Calculated properties

| crystal | symmetry | method | result |
|---|---|---|---|
| In3AlO6 (indium aluminum oxide) | R3, #146 | MACE-MPA-0 (machine-learned potential) | unit cell volume (hexagonal axes, 30 atoms) 357.0 Å³; volume per atom 11.90 Å³ |
| Au-Cu-Mg compound AuCu2Mg | I-4m2, #119 | EAM (force field) | unit cell volume (Z = 2) 125.4 Å³ |
| Zr2WTiTe8 (zirconium tungsten titanium telluride) | C2/m, #12 | r²SCAN+rVV10 | unit cell volume (Z = 2) 680.3 Å³ |
| MgY2SiN4 | I-42m, #121 | r²SCAN | unit cell volume (16 atoms) 229.5 Å³; volume per atom 14.34 Å³ |
| Hf-Au-Zn compound Hf2Au8Zn | Immm, #71 | PBEsol | unit cell volume 387.4 Å³; number of atoms in the cell 22 |
| HfTi2VSi4 (hafnium titanium vanadium silicide) | Pmm2, #25 | PBEsol | unit cell volume (Z = 1) 118.6 Å³; volume per atom 14.83 Å³ |
| BiSbSe3 | C2/m, #12 | PBE+D3(BJ) | unit cell volume (20 atoms) 532.4 Å³ |
| CdO (cadmium oxide) | P3m1, #156 | BEEF-vdW | unit cell volume 209.4 Å³; number of formula units Z 6 |